Computed values

crystal & symmetry & system & functional & remark & result \\
\hline
Bi2GeTe4 & R-3m & holes & HSE06 with spin–orbit coupling & - & S (300 K, doping 1e+18 cm⁻³) 219 μV K⁻¹; S (300 K, doping 1e+19 cm⁻³) 191 μV K⁻¹; S (300 K, doping 1e+20 cm⁻³) 117 μV K⁻¹; S (300 K, doping 1e+21 cm⁻³) 40 μV K⁻¹ \\
Sb$_2$AsSe$_2$ & #12 & valence-band holes & r2SCAN with spin–orbit coupling & The undoped crystal's own electrons and holes change the coefficient by 10 μV/K or more up to 10¹⁹ per cm³ at 300 K, up to 10¹⁹ at 600 K and up to 10²⁰ at 900 K, and the second set's often at heavier doping and lower temperature too. Those values, of which some even have their sign reversed, hang on the gap, and on giving electrons and holes the same relaxation time. r2SCAN usually makes a gap too narrow. HSE06 gives these bands a gap of 0.29 eV & S (300 K, doping 1e+18 cm⁻³) 32 μV K⁻¹; S (300 K, doping 1e+19 cm⁻³) 198 μV K⁻¹; S (300 K, doping 1e+20 cm⁻³) 72 μV K⁻¹; S (300 K, doping 1e+21 cm⁻³) 23 μV K⁻¹ \\
NdLi$_3$Sb$_2$ & #164 & n-type conduction & r2SCAN with spin–orbit coupling & The undoped crystal's own electrons and holes change the coefficient by 10 μV/K or more up to 10²⁰ per cm³ at 300 K, up to 10²⁰ at 600 K and up to 10²⁰ at 900 K, and the second set's often at heavier doping and lower temperature too. Those values hang on the overlap, and on giving electrons and holes the same relaxation time. r2SCAN can close a real gap. In the DFT code and without spin-orbit coupling, HSE06 gives these bands a gap of 0.07 eV & S (300 K, doping 1e+18 cm⁻³) -39 μV K⁻¹; S (300 K, doping 1e+19 cm⁻³) -46 μV K⁻¹; S (300 K, doping 1e+20 cm⁻³) -67 μV K⁻¹; S (300 K, doping 1e+21 cm⁻³) -38 μV K⁻¹ \\
SnZnCa & #194 & valence-band holes & r2SCAN with spin–orbit coupling & The undoped crystal's own electrons and holes change the coefficient by 10 μV/K or more up to 10²⁰ per cm³ at 300 K, up to 10²⁰ at 600 K and up to 10²⁰ at 900 K, and the second set's often at heavier doping and lower temperature too. Those values, of which some even have their sign reversed, hang on the overlap, and on giving electrons and holes the same relaxation time. r2SCAN can close a real gap. HSE06 gives these bands no gap & S (300 K, doping 1e+18 cm⁻³) -32 μV K⁻¹; S (300 K, doping 1e+19 cm⁻³) -31 μV K⁻¹; S (300 K, doping 1e+20 cm⁻³) -25 μV K⁻¹; S (300 K, doping 1e+21 cm⁻³) 27 μV K⁻¹ \\
tetragonal K2SnCl6 & P4/mnc & electrons & r2SCAN with spin–orbit coupling & - & S (300 K, doping 1e+18 cm⁻³) -429 μV K⁻¹; S (300 K, doping 1e+19 cm⁻³) -236 μV K⁻¹; S (300 K, doping 1e+20 cm⁻³) -82 μV K⁻¹ \\
SnF$_4$ & #139 & valence-band holes & r2SCAN with spin–orbit coupling & - & S (300 K, doping 1e+18 cm⁻³) 776 μV K⁻¹; S (300 K, doping 1e+19 cm⁻³) 578 μV K⁻¹; S (300 K, doping 1e+20 cm⁻³) 381 μV K⁻¹; S (300 K, doping 1e+21 cm⁻³) 197 μV K⁻¹ \\
Bi3InO6 & R-3 & holes & r2SCAN with spin–orbit coupling & - & S (300 K, doping 1e+18 cm⁻³) 741 μV K⁻¹; S (300 K, doping 1e+19 cm⁻³) 542 μV K⁻¹; S (300 K, doping 1e+20 cm⁻³) 344 μV K⁻¹; S (300 K, doping 1e+21 cm⁻³) 146 μV K⁻¹ \\
Rb3Co(CN)6 & P21/c & electrons & r2SCAN with spin–orbit coupling & The electrons are so heavy that they may hop rather than move in bands, which the calculation assumes & S (300 K, doping 1e+18 cm⁻³) -767 μV K⁻¹; S (300 K, doping 1e+19 cm⁻³) -569 μV K⁻¹; S (300 K, doping 1e+20 cm⁻³) -370 μV K⁻¹; S (300 K, doping 1e+21 cm⁻³) -168 μV K⁻¹ \\
Ba2Ag2TeSF2 & P4mm & electrons & r2SCAN with spin–orbit coupling & - & S (300 K, doping 1e+18 cm⁻³) -366 μV K⁻¹; S (300 K, doping 1e+19 cm⁻³) -180 μV K⁻¹; S (300 K, doping 1e+20 cm⁻³) -54 μV K⁻¹ \\
AuK$_5$As$_2$ & #194 & n-type conduction & r2SCAN with spin–orbit coupling & The undoped crystal's own electrons and holes change the coefficient by 10 μV/K or more up to 10¹⁸ per cm³ at 900 K, and the second set's often at heavier doping and lower temperature too. Those values hang on the gap, and on giving electrons and holes the same relaxation time. r2SCAN usually makes a gap too narrow. HSE06 gives these bands a gap of 1.00 eV & S (300 K, doping 1e+18 cm⁻³) -334 μV K⁻¹; S (300 K, doping 1e+19 cm⁻³) -151 μV K⁻¹ \\
InCuSr$_2$O$_3$S & #129 & valence-band holes & HSE06 with spin–orbit coupling & - & S (300 K, doping 1e+18 cm⁻³) 599 μV K⁻¹; S (300 K, doping 1e+19 cm⁻³) 401 μV K⁻¹; S (300 K, doping 1e+20 cm⁻³) 205 μV K⁻¹; S (300 K, doping 1e+21 cm⁻³) 41 μV K⁻¹ \\
Ga$_2$HgSe$_2$ & #166 & valence-band holes & r2SCAN with spin–orbit coupling & - & S (300 K, doping 1e+18 cm⁻³) 471 μV K⁻¹; S (300 K, doping 1e+19 cm⁻³) 276 μV K⁻¹; S (300 K, doping 1e+20 cm⁻³) 106 μV K⁻¹; S (300 K, doping 1e+21 cm⁻³) 26 μV K⁻¹ \\